DFT results

compound  symmetry  system  theory  remark  result  experimental value
tetragonal K₄AcPu₃O₁₂  I4/mmm  -  r²SCAN  -  Pu–O nearest-neighbor distance 1.95 Å; Ac–O nearest-neighbor distance 2.39 Å; K–O nearest-neighbor distance 3.09 Å  -
orthorhombic Rb₂NiPt₂Se₄  Fmmm  -  r2SCAN+rVV10  -  me* 0.99 m0  -
LaPdPb2Si  I4mm  -  LDA  -  mean atomic volume 23.3 A^3/atom  -
orthorhombic CaSc₂S₄  Pnma  Mg atom occupying a Sc lattice site (Mg_Sc), growth environment most conducive to this defect, lattice site 4c (0.06, 0.25, 0.39)  r2SCAN with HSE06 band edges  further charges may be stable  formation energy at the VBM for charge state +1 1.08 eV; formation energy at the VBM for charge state -1 1.34 eV  -
hexagonal BaCdPoO  P6₃mc  -  r2SCAN+rVV10 shifted to the HSE06 gap  -  refractive index extrapolated to infinite wavelength 2.53; electronic dielectric constant 6.41; n at 589 nm 2.81; long-wavelength birefringence 0.248; birefringence Δn at 589 nm 0.391; direct optical absorption onset E_onset at 1 μm⁻¹ 1.59 eV  -
cubic Pb₃CdSe₄  Pm3̄m  -  vdW-DF3-opt2  -  mean atomic volume 27.8 A^3/atom  -
TaRh  P4/mmm  -  PBEsol+DMFT at 600 K with a fixed double counting, paramagnetic  -  DMFT bandgap Eg in the PM phase 0.0 eV; effective mass enhancement from dynamical mean-field theory 1.04; DMFT-calculated electronic heat capacity coefficient per f.u. 3.6 mJ/(mol K²); largest unscreened (instantaneous) local moment along one axis within DMFT 1.25 μ_B; largest long-lived local moment along one axis in paramagnetic DMFT 0.02 μ_B  TaRh (phase not stated): band gap 0 eV (a metal, no gap)
ScRh4In3  I4/mmm  -  r²SCAN  -  electron occupation of the 5p subshell per indium atom 2.1; occupied In 5p band center relative to the Fermi level -3.98 eV  -
In(101)/α-cristobalite-structured SiO₂(001)  -  -  r2SCAN+rVV10  -  separation between the metal and substrate slabs 1.15 Å  -
Ca₃Sc₂Si₃O₁₂ garnet  -  -  r2SCAN+U ΔSCF, scaled to measurement  -  estimated energy of the first Ce³⁺ 4f–5d absorption band 2.68 eV  -
Co2MnSn  Fm-3m  at 600 K  r²SCAN  -  50% thermal conductivity accumulation frequency 114 cm⁻¹; 90% thermal conductivity accumulation frequency 218 cm⁻¹  -
Ti3V3Sn2  Pmm2  -  r²SCAN  -  mean atomic volume 16.9 A^3/atom  -
half-Heusler TiPdSn  F4̄3m  conduction electrons  HSE06 + spin-orbit coupling  -  thermoelectric power (TEP) at 600 K with doping of 1e+18 per cubic centimetre -594 μV/K; thermoelectric power (TEP) at 600 K with doping of 1e+19 per cubic centimetre -462 μV/K; thermoelectric power (TEP) at 600 K with doping of 1e+20 per cubic centimetre -269 μV/K; thermoelectric power (TEP) at 600 K with doping of 1e+21 per cubic centimetre -104 μV/K  -
monoclinic HfNF  P2₁/c  -  r²SCAN  -  ΔE_hull 0.0 meV/atom; atomization energy per atom 6.86 eV per atom; density 9.45 g/cm^3; formation energy E_f calculated with spin–orbit coupling (SOC) -2.842 eV per atom  -
orthorhombic HfTiZn₂In  Amm2  -  r²SCAN  -  DOS(EF) 0.47 per eV per atom  -
amorphous ITO (Sn:In = 65:35)  -  -  r2SCAN+rVV10  a learned potential made the glass  density 6.693 g/cm^3; elastic modulus (E) 119.701 GPa; average cation coordination number 5.841; average nearest-neighbor bond length 2.099 Å; ΔEf -1.766 eV per atom  -